PbGeTeO6 (P312) (element: Te) was studied in PBEsol, harmonic, where its lowest non-acoustic phonon frequency at Γ using the PBEsol functional (negative values denote imaginary modes) equals 79 cm^-1, its highest Γ-point phonon frequency without LO-TO splitting (PBEsol) equals 673 cm^-1, its lowest cell-doubling zone-boundary phonon frequency from PBEsol (imaginary frequencies given as negative) equals 45 cm^-1, its PBEsol frequency of the most unstable phonon mode (negative, or 0 if no mode is unstable) equals 0 cm^-1, its maximum lattice vibrational frequency at the PBEsol level equals 693 cm^-1 and its PBEsol mean phonon frequency ⟨ω⟩ equals 363 cm^-1.
Hf3Be4H (Imm2) was studied in PBEsol, harmonic, where its lowest non-acoustic phonon frequency at Γ using the PBEsol functional (negative values denote imaginary modes) equals 100 cm^-1, its highest Γ-point phonon frequency without LO-TO splitting (PBEsol) equals 1278 cm^-1, its lowest cell-doubling zone-boundary phonon frequency from PBEsol (imaginary frequencies given as negative) equals 36 cm^-1, its PBEsol frequency of the most unstable phonon mode (negative, or 0 if no mode is unstable) equals 0 cm^-1, its maximum lattice vibrational frequency at the PBEsol level equals 1287 cm^-1 and its PBEsol mean phonon frequency ⟨ω⟩ equals 413 cm^-1.
KTlBr2 (P4/mmm) (element: Tl) was studied in PBEsol, harmonic, where its lowest non-acoustic phonon frequency at Γ using the PBEsol functional (negative values denote imaginary modes) equals 15 cm^-1, its highest Γ-point phonon frequency without LO-TO splitting (PBEsol) equals 106 cm^-1, its lowest cell-doubling zone-boundary phonon frequency from PBEsol (imaginary frequencies given as negative) equals 13 cm^-1, its PBEsol frequency of the most unstable phonon mode (negative, or 0 if no mode is unstable) equals 0 cm^-1, its maximum lattice vibrational frequency at the PBEsol level equals 137 cm^-1 and its PBEsol mean phonon frequency ⟨ω⟩ equals 69 cm^-1.
Within PBEsol, harmonic, LaBe2Al (Cmmm) is found to have a lowest non-acoustic phonon frequency at Γ using the PBEsol functional (negative values denote imaginary modes) of 73 cm^-1, a highest Γ-point phonon frequency without LO-TO splitting (PBEsol) of 707 cm^-1, a lowest cell-doubling zone-boundary phonon frequency from PBEsol (imaginary frequencies given as negative) of -40 cm^-1, a PBEsol frequency of the most unstable phonon mode (negative, or 0 if no mode is unstable) of -40 cm^-1 and a maximum lattice vibrational frequency at the PBEsol level of 708 cm^-1.
RaHBr (P4/nmm) was studied in PBEsol, harmonic, where its lowest non-acoustic phonon frequency at Γ using the PBEsol functional (negative values denote imaginary modes) equals 57 cm^-1, its highest Γ-point phonon frequency without LO-TO splitting (PBEsol) equals 825 cm^-1, its lowest cell-doubling zone-boundary phonon frequency from PBEsol (imaginary frequencies given as negative) equals 24 cm^-1, its PBEsol frequency of the most unstable phonon mode (negative, or 0 if no mode is unstable) equals 0 cm^-1, its maximum lattice vibrational frequency at the PBEsol level equals 907 cm^-1 and its PBEsol mean phonon frequency ⟨ω⟩ equals 301 cm^-1.
Within PBEsol, harmonic, half-Heusler LiMgSb (F-43m) (element: Sb) is found to have a lowest non-acoustic phonon frequency at Γ using the PBEsol functional (negative values denote imaginary modes) of 218 cm^-1, a highest Γ-point phonon frequency without LO-TO splitting (PBEsol) of 277 cm^-1, a lowest cell-doubling zone-boundary phonon frequency from PBEsol (imaginary frequencies given as negative) of 55 cm^-1, a PBEsol frequency of the most unstable phonon mode (negative, or 0 if no mode is unstable) of 0 cm^-1, a maximum lattice vibrational frequency at the PBEsol level of 348 cm^-1 and a PBEsol mean phonon frequency ⟨ω⟩ of 193 cm^-1.
Within PBEsol, harmonic, AgBiSeCl2 (Cmcm) is found to have a lowest non-acoustic phonon frequency at Γ using the PBEsol functional (negative values denote imaginary modes) of -15 cm^-1, a highest Γ-point phonon frequency without LO-TO splitting (PBEsol) of 254 cm^-1, a lowest cell-doubling zone-boundary phonon frequency from PBEsol (imaginary frequencies given as negative) of -18 cm^-1, a PBEsol frequency of the most unstable phonon mode (negative, or 0 if no mode is unstable) of -18 cm^-1 and a maximum lattice vibrational frequency at the PBEsol level of 254 cm^-1.
Within PBEsol, harmonic, TiAuGa (F-43m) (element: Au) is found to have a lowest non-acoustic phonon frequency at Γ using the PBEsol functional (negative values denote imaginary modes) of 182 cm^-1, a highest Γ-point phonon frequency without LO-TO splitting (PBEsol) of 230 cm^-1, a lowest cell-doubling zone-boundary phonon frequency from PBEsol (imaginary frequencies given as negative) of 72 cm^-1, a PBEsol frequency of the most unstable phonon mode (negative, or 0 if no mode is unstable) of 0 cm^-1, a maximum lattice vibrational frequency at the PBEsol level of 270 cm^-1 and a PBEsol mean phonon frequency ⟨ω⟩ of 172 cm^-1.
Within PBEsol, harmonic, Pd2InAl (Fm-3m) is found to have a lowest non-acoustic phonon frequency at Γ using the PBEsol functional (negative values denote imaginary modes) of 108 cm^-1, a highest Γ-point phonon frequency without LO-TO splitting (PBEsol) of 214 cm^-1, a lowest cell-doubling zone-boundary phonon frequency from PBEsol (imaginary frequencies given as negative) of 28 cm^-1, an ω of the most unstable phonon (PBEsol, imaginary given as negative, 0 if none) of 0 cm^-1, a maximum lattice vibrational frequency at the PBEsol level of 248 cm^-1 and a PBEsol mean phonon frequency ⟨ω⟩ of 137 cm^-1.
Within PBEsol, harmonic, Na11Te4F3 (I-4m2) is found to have a lowest non-acoustic phonon frequency at Γ using the PBEsol functional (negative values denote imaginary modes) of 38 cm^-1, a highest Γ-point phonon frequency without LO-TO splitting (PBEsol) of 286 cm^-1, a lowest cell-doubling zone-boundary phonon frequency from PBEsol (imaginary frequencies given as negative) of 19 cm^-1, a PBEsol frequency of the most unstable phonon mode (negative, or 0 if no mode is unstable) of 0 cm^-1, a maximum lattice vibrational frequency at the PBEsol level of 287 cm^-1 and a PBEsol mean phonon frequency ⟨ω⟩ of 145 cm^-1.
Within PBEsol, harmonic, Hf2PdGe2 (I4/mmm) (element: Ge) is found to have a lowest non-acoustic phonon frequency at Γ using the PBEsol functional (negative values denote imaginary modes) of 69 cm^-1, a highest Γ-point phonon frequency without LO-TO splitting (PBEsol) of 276 cm^-1, a lowest cell-doubling zone-boundary phonon frequency from PBEsol (imaginary frequencies given as negative) of 27 cm^-1, a PBEsol frequency of the most unstable phonon mode (negative, or 0 if no mode is unstable) of 0 cm^-1, a maximum lattice vibrational frequency at the PBEsol level of 306 cm^-1 and a PBEsol mean phonon frequency ⟨ω⟩ of 129 cm^-1.
Within PBEsol, harmonic, K6PdTe2 (P-6) is found to have a lowest non-acoustic phonon frequency at Γ using the PBEsol functional (negative values denote imaginary modes) of 16 cm^-1, a highest Γ-point phonon frequency without LO-TO splitting (PBEsol) of 144 cm^-1, a lowest cell-doubling zone-boundary phonon frequency from PBEsol (imaginary frequencies given as negative) of 15 cm^-1, a PBEsol frequency of the most unstable phonon mode (negative, or 0 if no mode is unstable) of 0 cm^-1, a maximum lattice vibrational frequency at the PBEsol level of 147 cm^-1 and a PBEsol mean phonon frequency ⟨ω⟩ of 83 cm^-1.
Li9Y (R-3m) (element: Y) was studied in PBEsol, harmonic, where its lowest non-acoustic phonon frequency at Γ using the PBEsol functional (negative values denote imaginary modes) equals 31 cm^-1, its highest Γ-point phonon frequency without LO-TO splitting (PBEsol) equals 314 cm^-1, its lowest cell-doubling zone-boundary phonon frequency from PBEsol (imaginary frequencies given as negative) equals 12 cm^-1, its PBEsol frequency of the most unstable phonon mode (negative, or 0 if no mode is unstable) equals 0 cm^-1, its maximum lattice vibrational frequency at the PBEsol level equals 320 cm^-1 and its PBEsol mean phonon frequency ⟨ω⟩ equals 198 cm^-1.
kesterite Cu2ZnGeS4 (I-4) was studied in PBEsol, harmonic, where its lowest non-acoustic phonon frequency at Γ using the PBEsol functional (negative values denote imaginary modes) equals 81 cm^-1, its highest Γ-point phonon frequency without LO-TO splitting (PBEsol) equals 363 cm^-1, its lowest cell-doubling zone-boundary phonon frequency from PBEsol (imaginary frequencies given as negative) equals 66 cm^-1, its PBEsol frequency of the most unstable phonon mode (negative, or 0 if no mode is unstable) equals 0 cm^-1, its maximum lattice vibrational frequency at the PBEsol level equals 381 cm^-1 and its PBEsol mean phonon frequency ⟨ω⟩ equals 214 cm^-1.
UCo3B2 (P6/mmm) was studied in PBEsol, harmonic, where its lowest non-acoustic phonon frequency at Γ using the PBEsol functional (negative values denote imaginary modes) equals 126 cm^-1, its highest Γ-point phonon frequency without LO-TO splitting (PBEsol) equals 660 cm^-1, its lowest cell-doubling zone-boundary phonon frequency from PBEsol (imaginary frequencies given as negative) equals -131 cm^-1, its PBEsol frequency of the most unstable phonon mode (negative, or 0 if no mode is unstable) equals -131 cm^-1 and its maximum lattice vibrational frequency at the PBEsol level equals 720 cm^-1.
NiAs-type IrSb (element: Sb) was studied in PBEsol, harmonic, where its lowest non-acoustic phonon frequency at Γ using the PBEsol functional (negative values denote imaginary modes) equals 52 cm^-1, its highest Γ-point phonon frequency without LO-TO splitting (PBEsol) equals 181 cm^-1, its lowest cell-doubling zone-boundary phonon frequency from PBEsol (imaginary frequencies given as negative) equals 23 cm^-1, its PBEsol frequency of the most unstable phonon mode (negative, or 0 if no mode is unstable) equals 0 cm^-1, its maximum lattice vibrational frequency at the PBEsol level equals 209 cm^-1 and its PBEsol mean phonon frequency ⟨ω⟩ equals 123 cm^-1.